[r2SCAN] CaIrAl₂ [Cmcm]: bulk modulus B0 = 63 GPa
[r2SCAN] CuInZrS₃ [P2₁/m]: vibrational contribution to the free energy at 50 K = 31 meV per atom, vibrational contribution to the free energy at 100 K = 26 meV per atom, vibrational contribution to the free energy at 200 K = 4 meV per atom, vibrational contribution to the free energy at 298 K = -29 meV per atom, vibrational contribution to the free energy at 600 K = -170 meV per atom, vibrational contribution to the free energy at 1000 K = -417 meV per atom